## Ga₂MoTi₃ in P4/mmm
r2SCAN results
net magnetic moment μ: 0.0 μB/atom

## C₁₆H₁₈N₂O₉ in P1
r²SCAN+rVV10 results
stiffness matrix element C45: -4.4 GPa
stiffness matrix element C46: 2.1 GPa
stiffness matrix element C56: -1.0 GPa

## Np2TcIr3P4 in P-4m2, 237Np Mössbauer spectrum
r2SCAN results
chemical isomer shift of neptunium with respect to NpAl₂: 21 mm/s

## InGaTe in P3m1, (02-21) surface
r2SCAN results
surface formation energy: 0.3 J/m²

## rock-salt SrO in Fm3̄m, S_O center, optimal growth conditions for forming the defect
r²SCAN with HSE06 band edges results
remark: further charges may be stable
formation energy at the VBM for charge state 0: 1.64 eV

## ordered Mg₀.₅Cd₀.₅GeP₂ in R3m, superlattice with a 2 + 2 repeat
PBEsol results
heat of formation: 0.0 eV/atom

## C₆H₆N₂O₈U in Pc
r²SCAN+rVV10 results
average net Bader charge per U atom: 3.09 e
average net Bader charge per C atom: 0.99 e
average net Bader charge per O atom: -1.16 e
average net Bader charge per N atom: -1.30 e
average net Bader charge per H atom: 0.48 e

## V₂RhS₄ in C2/m
r2SCAN results
heat of formation: -1.0 eV/atom

## Sc5Co in C2/m
r2SCAN results
site magnetic moment (max.): 1.06 Bohr magnetons
saturation magnetization: 0.00 T
magnitude of the spin polarization at the Fermi level: 0.00 %
energy of the lowest non-ferromagnetic order relative to the ferromagnetic state: -4 meV per magnetic atom

## PtPdNa₂P₂S₈ in Fmmm
HSE12 results
electron band mass: 0.53 m_0

## Co₂LiP₂ in I4/mmm
PBEsol+DMFT results
maximum PM-phase persistent d-shell moment: 0.130 Bohr magnetons
largest equal-time local magnetic moment of any d shell: 1.361 Bohr magnetons
QP mass enhancement: 1.294

## BiAgSBr₂ in Cmcm
r2SCAN results
hole effective mass mh* harmonically averaged over directions: 0.789 m_0
arithmetic mean of the Voigt and Reuss shear moduli: 15.66 GPa
Hill Young's modulus EH: 41.35 GPa
Poisson's ratio (Voigt–Reuss–Hill average): 0.321
aggregate compressional wave velocity VP: 3.050 km s⁻¹

## MoBaS₃ in Pm3̄m
PBEsol+DMFT results
maximum PM-phase persistent d-shell moment: 0.441 Bohr magnetons
largest equal-time local magnetic moment of any d shell: 1.873 Bohr magnetons
QP mass enhancement: 1.321

## double perovskite InLiK₂F₆, (111) facet
r2SCAN results
remark: perhaps lowered by a distortion
surface formation energy: 0.9 J/m²

## TaV2Fe3 in P4/mmm
r2SCAN results
ε″ (interband, 3 eV): 22
ε″ (interband, 5 eV): 9.9

## MnBaLiO₃ in Cmcm
r²SCAN+U results
cell volume per atom: 13 Å3/atom